DFT results

HgMg₂Te₃ (Fdd2), temperature: 300; derived from AMSET without the carriers' screening of phonons (r²SCAN's bands fitted to HSE06's, with spin-orbit coupling), and from the phonons' Boltzmann equation (r²SCAN); dimensionless figure of merit at 900 K, optimized over hole concentration, with the phonon thermal conductivity scaled from 300 K: 1.32